First-principles data

BaIrGe<sub>2</sub> [Cmcm] | r2SCAN | perceptual lightness L* 74 | a* value 0.00 | color parameter b* 11 | colour coordinate C* (CIELAB) 11
YRh<sub>2</sub>As<sub>2</sub> [P4/nmm], neutral Rh interstitial, 30-atom cell, from the pure elements | r2SCAN | defect formation enthalpy ΔH<sub>f</sub> 1.77 eV
In<sub>2</sub>BiSb [I-42d] | r2SCAN+rVV10 | average phonon frequency 106 cm⁻¹ | equivalent Debye temperature for the first phonon frequency moment 203 K | maximum phonon gap 10 cm⁻¹ | zero-point energy (ZPE) 19.7 meV atom⁻¹ | specific heat at constant volume at 298 K 0.173 J/(g K)
Zn<sub>7</sub>(SO<sub>4</sub>)<sub>2</sub>(OH)<sub>10</sub> [P-1] | r2SCAN | B/G 2.60 | speed of sound (longitudinal) 5.12 km/s | transverse wave speed c<sub>T</sub> 2.58 km/s | average acoustic velocity 2.89 km/s | T<sub>D</sub> 404 K | κ<sub>ph</sub>,min 1.3 W/(m K)
La<sub>3</sub>AgSiS<sub>7</sub> [P6<sub>3</sub>] | r2SCAN | shear modulus 33.9 GPa | Young's modulus (Y) 87.0 GPa | Poisson's ratio ν 0.28 | calculated density 4.65 g/cm^3 | B 66.4 GPa | elastic anisotropy index Aᵁ 0.02
LiLaNpO<sub>5</sub> [C2/c] | r2SCAN | conduction-band density-of-states effective mass 13 m_0 | effective DOS N<sub>c</sub> (T = 300 K) 1.2e+21 cm^-3 | separation between the lowest conduction band and the next one of the same spin 0.04 eV | hole density-of-states effective mass 37 m_0 | valence-band effective DOS at 300 K 5.7e+21 cm^-3 | energy offset ΔE to the next same-spin valence band 0.45 eV
ZnInAsTe [R3m], N substituting for Te | HSE06 | transition level ε(0/−1) measured from the VBM 0.04 eV | transition level ε(0/−1) measured down from the CBM 0.98 eV
schreibersite (Fe<sub>2</sub>NiP), (100) face, 8.9 Å film | r2SCAN | γ<sub>surf</sub> 1.95 J/m2
TiV<sub>2</sub>O<sub>7</sub> [Pa-3] | r2SCAN + SOC | hole-band spin splitting 0.00 meV | spin-splitting parameter α of the valence band 0.00 eV Å | conduction-band split-off energy 0.004 eV | SOC-induced conduction-band spin splitting 0.00 meV | CB spin-splitting coefficient α 0.00 eV Å
PrCd3P3 [P63/mmc], at 300 K | r2SCAN | grain-interior phonon thermal conductivity parallel to a at 100 nm grain size 2.5 W/(m K) | single-grain lattice thermal conductivity κ<sub>l</sub> (b axis, 100 nm grain) 2.5 W/(m K) | c-axis κ<sub>ph</sub> within one 100 nm crystallite 0.76 W/(m K)
C<sub>16</sub>TeS<sub>2</sub> [P-1] | r2SCAN+rVV10 | calculated density 2.76 g/cm^3 | E<sub>hull</sub> (compound itself excluded from the hull) 19 meV atom⁻¹ | cohesive energy E<sub>c</sub> 6.93 eV/atom | D(E<sub>F</sub>) 0.02 per eV per atom
Zn<sub>2</sub>BeO<sub>3</sub> [Imm2] | r2SCAN | formation energy -2.02 eV/atom
NbB [Pnma] | r2SCAN | EFG tensor eigenvalue V<sub>zz</sub> for Nb 2.40 ×10²¹ V/m² | Nb-site field-gradient asymmetry parameter 0.63 | magnitude of C<sub>Q</sub>(Nb) 18.6 MHz | maximum niobium nuclear quadrupole resonance (NQR) frequency 3.00 MHz | EFG tensor eigenvalue V<sub>zz</sub> for B -0.38 ×10²¹ V/m² | B-site field-gradient asymmetry parameter 0.65
SnGeTe<sub>2</sub> [Pm], (010) face, terminated by a half layer of SnTe over GeTe | r2SCAN+rVV10 | γ<sub>surf</sub> 0.40 J/m2
Fr<sub>2</sub>YInCl<sub>6</sub> [Fm-3m] | r2SCAN+rVV10 | valence-band separation E<sub>v1</sub> − E<sub>v2</sub> 2.24 eV
BaZr(BO<sub>3</sub>)<sub>2</sub> [R-3c] | r2SCAN | energy above hull (E<sub>hull</sub>) 0.0 meV atom⁻¹ | cohesive energy E<sub>c</sub> 6.89 eV/atom | calculated density 4.37 g/cm^3